Calculated properties

formula	symmetry	method	unit-cell volume (Z = 2) [Å³]
Sr2SnO4	Pbam, #55	r2SCAN	207.3